First-principles data

Crystal; Space group; Case; Method; Remark; Result
tetragonal TaK2RbSe4; #121; -; evGW0@r²SCAN; -; calculated band gap 4.3 eV
YbOCl; R-3m; -; r²SCAN+rVV10; -; "rms displacement at 298 K (Yb, c) 0.085 Å; rms displacement at 298 K (Yb, perpendicular to c) 0.068 Å; rms displacement at 298 K (O, c) 0.090 Å; rms displacement at 298 K (O, perpendicular to c) 0.077 Å; rms displacement at 298 K (Cl, c) 0.092 Å; rms displacement at 298 K (Cl, perpendicular to c) 0.096 Å"
monoclinic InB5N3P3; #8; -; PET-OMAD-S (machine-learned potential); -; bulk modulus 128 GPa
Hf2S; P63/mmc; (10-11) surface, ending in HfS over Hf; r2SCAN meta-GGA; -; work function 4.1 eV
monoclinic PuSr2Cs2O6; #12; -; r²SCAN+U; -; "calculated least direct gap 1.50 eV; calculated band gap with spin-orbit coupling 1.34 eV"
monoclinic MgCm2VO6; #12; -; r²SCAN+U; -; "energy above hull 11 meV/atom; density 9.53 g/cm³; net moment 1 μB per formula unit; formation energy with spin-orbit coupling -3.195 eV/atom"
Hg2SnGeAs4; I-42m; -; PET-MAD-S 1.6 (machine-learned potential); -; "shear modulus (Hill average) 24.73 GPa; Young's modulus (Hill average) 65.23 GPa; elastic constant C11 79.79 GPa; elastic constant C12 49.67 GPa; elastic constant C13 49.49 GPa; elastic constant C33 82.61 GPa"
tetragonal PmF3; #139; -; r2SCAN meta-GGA; -; volume 11 Å³/atom
Fe2MnGe; F-43m; -; r2SCAN meta-GGA; -; "site moments (Mn) 3.37 μB; site moments (Ge) -0.06 μB"
tetragonal SnPtO4; #109; -; r²SCAN with spin–orbit coupling; The undoped crystal's own electrons and holes change the coefficient by 10 μV/K or more up to 10¹⁸ per cm³ at 900 K, and the second set's often at heavier doping and lower temperature too. Those values hang on the gap, and on giving electrons and holes the same relaxation time. r2SCAN usually makes a gap too narrow. HSE06 gives these bands a gap of 2.63 eV; "undoped Seebeck coefficient (a, 900 K) -635 μV/K; undoped Seebeck coefficient (c, 900 K) -376 μV/K"
garnet Al5Y3O12; -; calcium interstitial migration, q=+2; HSE06 hybrid DFT; -; migration barrier (in all three dimensions) 1.10 eV
tetragonal NiFe; #141; -; r2SCAN meta-GGA; -; energy of formation -0.1 eV/atom